With r2SCAN+rVV10, we obtain for Al2SiTe(101) surface (#122) (terminated by half a plane of Al over Te) an energy of filled surface states above the top of the valence band of 0.31 eV, a depth of empty surface states below the conduction band minimum of 0.26 eV and an isotropic part of the surface stress tensor (positive for tension) of 2.2 N/m. Calculations on Ga3VO7(11-20) surface (#160) (terminated by GaO over O) with r2SCAN yield an energy of filled surface states above the top of the valence band of 0.85 eV and an isotropic part of the surface stress tensor (positive for tension) of 5.1 N/m. With r2SCAN, we obtain for YGaO3(110) surface (#15) (terminated by O over Y) an energy of filled surface states above the top of the valence band of 0.61 eV and an isotropic part of the surface stress tensor (positive for tension) of 1.7 N/m. With r2SCAN, we obtain for the (001) surface of Mg5Si2O8F2 (P21/c) (ending in O over MgO) an energy of filled surface states above the top of the valence band of 1.42 eV, a depth of empty surface states below the conduction band minimum of 0.92 eV and an isotropic part of the surface stress tensor (positive for tension) of -1.2 N/m.